{"formula": "olivine-type Mg₂GeS₄", "case": "(100) surface", "xc": "DFT-r2SCAN", "E_vac − E_VBM [eV]": 6.84}
{"formula": "NH₄F·NH₃", "sg": "No. 29", "xc": "r2SCAN+rVV10", "average volume of nitrogen atoms by Bader partitioning [Å^3]": 19.3, "average volume of hydrogen atoms by Bader partitioning [Å^3]": 2.9, "average volume of fluorine atoms by Bader partitioning [Å^3]": 16.5}
{"formula": "antifluorite disodium oxide", "measured": "density 2.36 g/cm³", "xc": "DFT-HSE06", "calculated direct band gap [eV]": 3.47, "density [g/cc]": 2.46, "energy above the convex hull of competing phases [meV atom⁻¹]": -344}
{"formula": "potassium vanadyl phosphate", "sg": "No. 19", "xc": "r2SCAN+U", "convex hull distance ΔE_hull [meV atom⁻¹]": 26, "density [g/cc]": 2.85}
{"formula": "ErMn6Sn6", "sg": "P6/mmm", "xc": "DFT-r2SCAN", "shear elastic modulus [GPa]": 49.9, "E-modulus [GPa]": 119, "Poisson's ratio": 0.19, "density [g/cc]": 8.06, "inverse volume compressibility [GPa]": 63.9, "universal anisotropy factor A_U": 0.11}
{"formula": "lithium niobate-type zinc metagermanate", "case": "+1.8% shear strain between [1-100] and [11-20]", "xc": "DFT-r2SCAN", "lowest optical phonon frequency at Γ (imaginary shown as negative) [1/cm]": 125.8, "mean clamped-ion dielectric constant": 4.294, "n_∞ (orientational average)": 2.072}
{"formula": "Ca4Ga3Sn", "sg": "Pmm2", "xc": "DFT-r2SCAN", "Sn 5p PDOS per atom integrated over occupied states": 3.7, "centroid of the occupied Sn 5p PDOS (E_F = 0) [eV]": -1.93}
{"formula": "Ti₂HfS₅Se", "sg": "No. 156", "case": "on the lattice of HfZr2S5Se", "xc": "PBEsol+DMFT", "calculated E_gap [eV]": 0.24}